Simulation summary

- CsCl-type CaCd: derived from r2SCAN, and from the RPA on the lowest face (on RPBE's orbitals, with r2SCAN's relaxation) shear modulus × atomic spacing / surface energy (RPA) 8.25